Calculated properties

| Crystal | Space group | Method | Result |
|---|---|---|---|
| Pr2CuGe3 | Fmmm | r2SCAN+rVV10 | unit cell volume 1032 Å³; number of formula units Z 8 |
| KBa2SbO5 | Immm | r2SCAN+rVV10 | unit cell volume 311.3 Å³; number of formula units Z 2 |
| Ba2HfS2Se2 | I4/mmm | SG4 | unit cell volume 387.9 Å³; number of formula units Z 2 |
| Ba2YScSe5 | Cmc21 | DFT (PBEsol) | unit cell volume 1021 Å³; number of formula units Z 4 |
| wurtzite ZnSe | P63mc | DFT (PBE) | unit cell volume 94.06 Å³; number of atoms in the cell 4 |
| Cd2ZnSeS2 | Cmc21 | mBEEF | unit cell volume 596.8 Å³; number of atoms in the cell 24 |
| cubic SiAs2 | - | OFR2 | unit cell volume (Z = 4) 220.1 Å³ |
| TmAsSe | P4/nmm | r2SCAN+rVV10 | unit cell volume (6 atoms) 126.4 Å³ |
| AgGa2Al5 | Fmmm | hybrid DFT (HSE06) | unit cell volume 536.5 Å³; number of formula units Z 4; volume per atom 16.76 Å³ |
| Y2Ir2Cu | Immm | DFT (r2SCAN) | unit cell volume 195.0 Å³; number of formula units Z 2 |
| CaCO3 | Pnma | PET-OMAD-S (machine-learned potential) | unit cell volume (Z = 4) 246.0 Å³ |
| Co2FeGa | Fm-3m | PBE0 | unit cell volume (Z = 4) 188.6 Å³ |
| PtPd2Mg | P4/mmm | DFT (PBEsol) | unit cell volume (Z = 1) 59.63 Å³; volume per atom 14.91 Å³ |
| Ti4Nb3 | P21/m | DFT (r2SCAN) | unit cell volume 247.1 Å³; number of formula units Z 2 |
| Ga4P3As | P-43m | DFT (r2SCAN) | unit cell volume 166.6 Å³; number of formula units Z 1 |
| RhSn | P63/mmc | DFT (LDA) | unit cell volume (4 atoms) 73.47 Å³ |